{"compound": "Ga(010)/single-layer SnSe2 contact", "method": "r2SCAN+rVV10", "remark": "the sheet didn't stay whole", "rigid work of separation [J/m2]": 3.785, "height of the monolayer above the substrate surface [Å]": 1.73, "WF of the contact [eV]": 4.820, "vacuum level (VL) shift due to the added sheet [eV]": 0.605}
{"compound": "Pt(110)/single-layer InSe contact", "method": "r2SCAN+rVV10", "rigid work of separation [J/m2]": 1.28, "height of the monolayer above the substrate surface [Å]": 2.22, "WF of the contact [eV]": 5.34, "vacuum level (VL) shift due to the added sheet [eV]": -0.634}
{"compound": "NiSi2(111)/single-layer MoSSe (S side down) contact", "method": "r2SCAN+rVV10", "rigid work of separation [J/m2]": 0.387, "height of the monolayer above the substrate surface [Å]": 3.01, "WF of the contact [eV]": 4.56, "vacuum level (VL) shift due to the added sheet [eV]": -0.539}
{"compound": "monolayer PtS2 on ZrSiTe", "method": "r2SCAN+rVV10", "rigid work of separation [J/m2]": 0.276, "height of the monolayer above the substrate surface [Å]": 3.411, "WF of the contact [eV]": 4.889, "vacuum level (VL) shift due to the added sheet [eV]": 0.247}
{"compound": "Ta2Se/single-layer MoSi2N4 contact", "method": "r2SCAN+rVV10", "rigid work of separation [J/m2]": 0.346, "height of the monolayer above the substrate surface [Å]": 3.27, "WF of the contact [eV]": 3.82, "vacuum level (VL) shift due to the added sheet [eV]": -0.0720}
{"compound": "monolayer PtSe2 on W(100)", "method": "r2SCAN+rVV10", "remark": "the sheet didn't stay whole", "rigid work of separation [J/m2]": 5.021, "height of the monolayer above the substrate surface [Å]": 1.814, "WF of the contact [eV]": 4.223, "vacuum level (VL) shift due to the added sheet [eV]": 0.782}
{"compound": "Ti(11-20)/single-layer MoSe2 contact", "method": "r2SCAN+rVV10", "remark": "the sheet didn't stay whole", "rigid work of separation [J/m2]": 3.62, "height of the monolayer above the substrate surface [Å]": 1.96, "WF of the contact [eV]": 3.29, "vacuum level (VL) shift due to the added sheet [eV]": 1.42}
{"compound": "Ir(110)/single-layer GeSe contact", "method": "r2SCAN+rVV10", "remark": "the sheet didn't stay whole", "rigid work of separation [J/m2]": 4.885, "WF of the contact [eV]": 4.836}
{"compound": "Cr(110)/single-layer WSi2N4 contact", "method": "r2SCAN+rVV10", "rigid work of separation [J/m2]": 0.929, "height of the monolayer above the substrate surface [Å]": 2.20, "WF of the contact [eV]": 5.06, "vacuum level (VL) shift due to the added sheet [eV]": -1.75}
{"compound": "VS2/single-layer BiOI contact", "method": "r2SCAN+rVV10", "rigid work of separation [J/m2]": 0.264, "height of the monolayer above the substrate surface [Å]": 3.38, "WF of the contact [eV]": 5.67}
{"compound": "Al(111)/single-layer GaSe contact", "method": "r2SCAN+rVV10", "rigid work of separation [J/m2]": 0.310, "height of the monolayer above the substrate surface [Å]": 3.395, "WF of the contact [eV]": 4.066}
{"compound": "monolayer BiOI on Mg(0001)", "method": "r2SCAN+rVV10", "rigid work of separation [J/m2]": 0.252, "height of the monolayer above the substrate surface [Å]": 3.522, "WF of the contact [eV]": 3.901, "vacuum level (VL) shift due to the added sheet [eV]": 0.308}
{"compound": "Bi(0001)/single-layer InSe contact", "method": "r2SCAN+rVV10", "rigid work of separation [J/m2]": 0.249, "height of the monolayer above the substrate surface [Å]": 3.30, "WF of the contact [eV]": 4.13, "vacuum level (VL) shift due to the added sheet [eV]": 0.201}
{"compound": "RhTe2/single-layer PdSe2 contact", "method": "r2SCAN+rVV10", "rigid work of separation [J/m2]": 0.330, "height of the monolayer above the substrate surface [Å]": 3.09, "WF of the contact [eV]": 5.18}
{"compound": "VSe2/single-layer SnSe contact", "method": "r2SCAN+rVV10", "rigid work of separation [J/m2]": 0.370, "height of the monolayer above the substrate surface [Å]": 3.232, "WF of the contact [eV]": 5.225, "vacuum level (VL) shift due to the added sheet [eV]": -0.491}
{"compound": "PtTe2/single-layer SnSe contact", "method": "r2SCAN+rVV10", "rigid work of separation [J/m2]": 0.383, "height of the monolayer above the substrate surface [Å]": 3.231, "WF of the contact [eV]": 4.394, "vacuum level (VL) shift due to the added sheet [eV]": -0.124}
{"compound": "VS2/single-layer Bi2Se3 contact", "method": "r2SCAN+rVV10", "rigid work of separation [J/m2]": 0.273, "height of the monolayer above the substrate surface [Å]": 3.243, "WF of the contact [eV]": 5.662}
{"compound": "TaC(100)/single-layer GaS contact", "method": "r2SCAN+rVV10", "rigid work of separation [J/m2]": 0.695, "height of the monolayer above the substrate surface [Å]": 2.823, "WF of the contact [eV]": 3.637, "vacuum level (VL) shift due to the added sheet [eV]": 0.251}
{"compound": "PtTe/single-layer HfS2 contact", "method": "r2SCAN+rVV10", "rigid work of separation [J/m2]": 0.283, "height of the monolayer above the substrate surface [Å]": 3.391, "WF of the contact [eV]": 4.792, "vacuum level (VL) shift due to the added sheet [eV]": 0.370}
{"compound": "TiN(100)/single-layer SnSe contact", "method": "r2SCAN+rVV10", "remark": "the sheet didn't stay whole", "rigid work of separation [J/m2]": 1.02, "height of the monolayer above the substrate surface [Å]": 2.83, "WF of the contact [eV]": 2.83, "vacuum level (VL) shift due to the added sheet [eV]": 0.496}
{"compound": "monolayer PdS2 on TiSe2", "method": "r2SCAN+rVV10", "rigid work of separation [J/m2]": 0.280, "height of the monolayer above the substrate surface [Å]": 3.161, "WF of the contact [eV]": 5.458, "vacuum level (VL) shift due to the added sheet [eV]": -0.145}
{"compound": "Fe(110)/single-layer MoS2 contact", "method": "r2SCAN+rVV10", "rigid work of separation [J/m2]": 1.623, "height of the monolayer above the substrate surface [Å]": 2.126, "WF of the contact [eV]": 4.972, "vacuum level (VL) shift due to the added sheet [eV]": -0.059}
{"compound": "RuAl(110)/single-layer GaTe contact", "method": "r2SCAN+rVV10", "rigid work of separation [J/m2]": 1.410, "height of the monolayer above the substrate surface [Å]": 2.544, "WF of the contact [eV]": 4.883, "vacuum level (VL) shift due to the added sheet [eV]": -0.538}
{"compound": "monolayer WSSe (S side down) on NiSi2(111)", "method": "r2SCAN+rVV10", "rigid work of separation [J/m2]": 0.360, "height of the monolayer above the substrate surface [Å]": 3.13, "WF of the contact [eV]": 4.55, "vacuum level (VL) shift due to the added sheet [eV]": -0.732}
{"compound": "monolayer WS2 on graphite", "method": "r2SCAN+rVV10", "rigid work of separation [J/m2]": 0.342, "height of the monolayer above the substrate surface [Å]": 3.393, "WF of the contact [eV]": 4.317, "vacuum level (VL) shift due to the added sheet [eV]": 0.230}
{"compound": "HfSiS/single-layer BiOBr contact", "method": "r2SCAN+rVV10", "rigid work of separation [J/m2]": 0.230, "height of the monolayer above the substrate surface [Å]": 3.348, "WF of the contact [eV]": 4.744, "vacuum level (VL) shift due to the added sheet [eV]": 0.023}
{"compound": "monolayer MoS2 on Sc(10-10)", "method": "r2SCAN+rVV10", "remark": "the sheet didn't stay whole", "rigid work of separation [J/m2]": 3.316, "height of the monolayer above the substrate surface [Å]": 1.751, "WF of the contact [eV]": 3.695, "vacuum level (VL) shift due to the added sheet [eV]": 1.295}
{"compound": "NbSe2/single-layer GaTe contact", "method": "r2SCAN+rVV10", "rigid work of separation [J/m2]": 0.265, "height of the monolayer above the substrate surface [Å]": 3.51, "WF of the contact [eV]": 5.80, "vacuum level (VL) shift due to the added sheet [eV]": -0.658}
{"compound": "Pd(111)/single-layer α-In2Se3 (tetrahedral In down) contact", "method": "r2SCAN+rVV10", "rigid work of separation [J/m2]": 1.14, "height of the monolayer above the substrate surface [Å]": 2.27, "WF of the contact [eV]": 5.39, "vacuum level (VL) shift due to the added sheet [eV]": 0.572}
{"compound": "Al(111)/single-layer PtSe2 contact", "method": "r2SCAN+rVV10", "rigid work of separation [J/m2]": 0.676, "height of the monolayer above the substrate surface [Å]": 2.581, "WF of the contact [eV]": 4.084}
{"compound": "monolayer MoS2 on Nb(110)", "method": "r2SCAN+rVV10", "remark": "the sheet didn't stay whole", "rigid work of separation [J/m2]": 2.41, "height of the monolayer above the substrate surface [Å]": 1.97, "WF of the contact [eV]": 4.68, "vacuum level (VL) shift due to the added sheet [eV]": 0.213}
{"compound": "TiN(100)/single-layer PbI2 contact", "method": "r2SCAN+rVV10", "rigid work of separation [J/m2]": 0.375, "height of the monolayer above the substrate surface [Å]": 3.27, "WF of the contact [eV]": 2.84, "vacuum level (VL) shift due to the added sheet [eV]": 0.622}